Calculated properties

CaCuP (calcium copper phosphide) in P63/mmc, no. 194 was studied in PET-OMat-S (machine-learned potential), where its unit cell volume (Z = 2) equals 111.0 Å³.
Cs3K2AuBi2 intermetallic in R-3m, no. 166 was studied in r2SCAN+rVV10, where its unit cell volume (hexagonal axes, Z = 3) equals 1002 Å³.
Zr3RuN (zirconium ruthenium nitride) in Cmcm, no. 63 was studied in r2SCAN, where its unit cell volume (20 atoms) equals 335.8 Å³ and its volume per atom equals 16.79 Å³.
Ga2B5N6P in R3m, no. 160 was studied in MS-B86bl, where its unit cell volume (hexagonal axes, 42 atoms) equals 349.7 Å³.
Within SevenNet-0 (machine-learned potential), Ca6Cu2PdAu3 intermetallic in Cmmm, no. 65 is found to have a unit cell volume (24 atoms) of 559.6 Å³.
Within LDA, Ga5As2Sb3 in Imm2, no. 44 is found to have a unit cell volume (20 atoms) of 509.3 Å³ and a volume per atom of 25.47 Å³.
Within HSE06, Si2(CN2)N2 in Aea2, no. 41 is found to have a unit cell volume of 370.4 Å³ and a number of atoms in the cell of 28.
Within r2SCAN, L12 TiZn3 is found to have a unit cell volume of 58.32 Å³ and a number of formula units Z of 1.
Ba4Zn2As2BiSb in Pm was studied in r2SCAN, where its unit cell volume equals 358.2 Å³ and its number of atoms in the cell equals 10.
Within r2SCAN+SOC, Au4In2Sn3BiSb2 in I-42m, no. 121 is found to have a unit cell volume of 615.9 Å³, a number of atoms in the cell of 24 and a volume per atom of 25.66 Å³.
Ba7GaBi2O2 (barium gallium bismuth oxide) in I4/mmm, no. 139 was studied in SevenNet-0 (machine-learned potential), where its unit cell volume (Z = 2) equals 888.1 Å³.
double perovskite cesium sodium lanthanum chloride was studied in PBE, where its unit cell volume (40 atoms) equals 1384 Å³.